Calculated properties

PBEsol+DMFT at 600 K with a fixed double counting run on Ga6Cr2Zr3 (space group Pmmn) finished: magnetic ions' share of the states at the poorer edge of the gap by DMFT, taken as 0 if there is no gap or a wide band sets it = 0.00 %
r2SCAN meta-GGA run on AlBaNaS3 (space group Pnma), at T = 300 K finished: frequency below which heat is carried in 100 nm grains (50%) = 39 cm-1, frequency below which heat is carried in 100 nm grains (90%) = 229 cm-1
r²SCAN with HSE06 band edges run on AlLi5O4 (space group Pbca), Fe substitutional on Li (FeLi), 8c (0.17, 0.62, 0.61) finished: unpaired electrons (charge +2) = 5, unpaired electrons (charge +1) = 4, unpaired electrons (charge 0) = 3, unpaired electrons (charge -1) = 2
r2SCAN meta-GGA run on Au6AgSr2Si (space group C2/m) finished: mean Bader charge (Sr) = 1.50 e, mean Bader charge (Ag) = -0.06 e, mean Bader charge (Au) = -0.65 e, mean Bader charge (Si) = 0.98 e
r2SCAN meta-GGA run on Ir4VLa2Si3 (space group P-4m2), 193Ir Mössbauer effect finished: mean isomer shift against Ir metal = 0.80 mm/s
HISS+SOC run on AgBaSi6 (space group P4/mmm) (remark: doubtful) finished: density of states within about 0.2 eV of the Fermi level = 0.262 states/eV per atom
r²SCAN+rVV10 run on L12 VRh3(110) grown on hexagonal AlN(11-20) finished: shortest distance across = 1.85 Å, interface dipole = 0.336 eV
r2SCAN meta-GGA run on Ca2Ti3O8 (space group P63mc) finished: switching barrier upper bound = 339 meV/atom, polar well depth upper bound = 88.0 meV/atom, ideal switching field upper bound = 810 MV/cm, non-polar reference's energy above the crystal = 88.0 meV/atom
r2SCAN meta-GGA run on RhZrHf2 (space group P4/mmm), +1.6% [110] uniaxial strain, lateral dimensions fixed finished: lowest optical phonon at the zone centre (negative if imaginary) = 73.36 cm⁻¹
r2SCAN meta-GGA run on AlZnCuRu (space group Pmmm), 99Ru Mössbauer effect finished: isomer shift against Ru metal (Ru) = -0.52 mm/s, quadrupole coupling (Ru) = 0.18 mm/s, field gradient Vzz (Ru) = 2.30 ×10²¹ V/m², field gradient's asymmetry (Ru) = 0.58
r2SCAN meta-GGA run on NiFeTi2 (space group P4/mmm) finished: field gradient Vzz (Ti) = 0.65 ×10²¹ V/m², field gradient's asymmetry (Ti) = 0.00, quadrupole coupling size (Ti) = 3.87 MHz, highest NQR line (Ti) = 0.829 MHz, field gradient Vzz (Fe) = 0.69 ×10²¹ V/m², field gradient's asymmetry (Fe) = 0.00
r²SCAN with spin–orbit coupling run on Bi2Pd4Zr3Sb2 (space group I-42m), n-type carriers (remark: The undoped crystal's own electrons and holes change the coefficient by 10 μV/K or more up to 10¹⁸ per cm³ at 600 K and up to 10¹⁹ at 900 K, and the second set's often at heavier doping and lower temperature too. Those values hang on the gap, and on giving electrons and holes the same relaxation time. HSE06 gives these bands a gap of 0.58 eV) finished: highest power factor over relaxation time (300 K) = 12 ×10¹⁰ W/(m K² s), highest power factor over relaxation time (600 K) = 37 ×10¹⁰ W/(m K² s), highest power factor over relaxation time (900 K) = 61 ×10¹⁰ W/(m K² s)
r²SCAN+rVV10 run on TlK3Br4 (space group I4/mmm) finished: energy above hull = 7 meV/atom, cohesive energy = 3.10 eV/atom, density = 3.78 g/cm³, formation energy with spin-orbit coupling = -1.693 eV/atom
r²SCAN+U run on VxGe1−xO2 (x = 0.875) (space group Pmma), random solid solution (remark: The cell didn't keep the structure that is given, since the atoms of one kind of site moved 0.10 Å together, so its values are those of a distorted form) finished: mean lengths of the given structures bonds (V–O) = 1.93 Å, mean lengths of the given structures bonds (Ge–O) = 1.90 Å
HSE06 hybrid DFT run on LaYxIn1−xO3 (x = 0.875) (space group Pnma), random solid solution finished: computed band gap with spin-orbit coupling = 5.95 eV, computed least direct gap = 6.07 eV, computed gap bowing = 2.00 eV
r2SCAN meta-GGA run on Sn5GaCo3 (space group C2/m) finished: volume = 21 Å³ per atom
r2SCAN meta-GGA run on MgY3C4 (space group Immm) finished: electrons outside the atoms per formula unit = 0.51
r²SCAN+rVV10 run on Li2TeBr6 (space group P-31m) finished: exfoliation energy = 11.7 meV/Å², exfoliation energy = 51 meV/atom, exfoliation energy from a better stacking = 12.1 meV/Å²
HSE06+D3(BJ) run on Sb4Te3 (space group R-3m), -2.25% biaxial strain in the (0001) plane, other dimensions held finished: computed band gap = 0.0 eV
r2SCAN meta-GGA run on Pt5Fe (space group Cmmm) finished: volume = 15 Å³ per atom
r²SCAN+rVV10 shifted to the HSE06 gap run on ZnMg3CsAs3 (space group Pmm2) finished: refractive index at long wavelengths = 2.76, electronic permittivity = 7.59, refractive index at 589 nm = 3.12, birefringence at long wavelengths = 0.069, birefringence at 589 nm = 0.071, onset of direct absorption at 1 per μm = 1.89 eV
r²SCAN+rVV10 run on PaCe3Na4Te8 (space group R-3m) finished: energy above hull = 14 meV/atom, cohesive energy = 4.21 eV/atom, density = 5.50 g/cm³, formation energy with spin-orbit coupling = -1.423 eV/atom
r2SCAN meta-GGA run on TiNiIn (space group P63/mmc) finished: formation energy = -0.3 eV per atom
HSE06 hybrid DFT run on diamond cubic Si (space group Fd-3m), Bi on Si's site next to Zn on Si's site finished: net spin moment (charge 0) = 1 μB, net spin moment (charge -1) = 0 μB